First-principles data

InNaCs2I4 (space group P2/m) (+1% biaxial strain in the (001) plane) was studied in r2SCANh, where its calculated bandgap equals 3.51 eV.
Ru2MnHf (space group P4/mmm) (on the lattice of NbMnRu2) was studied in HSE06, where its lowest zone-center optical phonon frequency (negative if imaginary) equals 137.2 cm⁻¹.
TiSr4N4 (space group P-1) was studied in r2SCAN, where its E above hull equals 0.0 meV/atom, its cohesive energy equals 4.59 eV atom⁻¹ and its density equals 4.56 g/cm3.
Within r2SCAN+rVV10, TiCs2TeSe2 (space group Cmcm) is found to have an E above hull of 0.0 meV/atom, a cohesive energy of 3.82 eV atom⁻¹, a density of 4.61 g/cm3 and a DFT+SOC formation energy of -1.425 eV atom⁻¹.
Within r2SCAN, Ba3Cu2Ge4 (space group C2/m) is found to have a Bader partial charge averaged over Ba sites of 1.25 e, a Bader partial charge averaged over Cu sites of -0.34 e and a Bader partial charge averaged over Ge sites of -0.77 e.
Co9MnNb2 (space group P4/mmm) was studied in r2SCAN, where its imaginary part of the dielectric constant due to interband transitions at 3 eV equals 22 and its imaginary part of the dielectric constant due to interband transitions at 5 eV equals 7.6.
BiGa2Ag2 (space group P4/mbm) was studied in r2SCAN, where its R at λ = 450 nm equals 78 %, its R at λ = 550 nm equals 80 %, its R at λ = 633 nm equals 80 % and its R at λ = 650 nm equals 80 %.
Ti4ZnC2Bi (space group P-6m2) was studied in r2SCAN, where its CIELAB lightness L* equals 76, its a* (CIELAB colour) equals 2, its color parameter b* equals 6 and its C* equals 7.
C12S2Cl10 (space group C2/c) was studied in r2SCAN+rVV10, where its calculated bandgap equals 2.69 eV.
tetragonal CaHI(001) covered by monoclinic MoO2(010) was studied in r2SCAN+rVV10, where its shortest interatomic distance across the interface equals 3.25 angstrom and its dipole potential step across the interface equals 0.0587 eV.
Within r2SCAN, PdHfSc2 (space group P4/mmm) (on the lattice of Sc2HfCu) is found to have an in-plane ρ0 × λ (⊥ c) of 9.407 10⁻¹⁶ Ω m² and a ρλ product along [001] of 12.96 10⁻¹⁶ Ω m².
Within r2SCAN+U, FrMnF4·2H2O (space group C2/c) is found to have an effective mass of electrons of 35.00 m₀.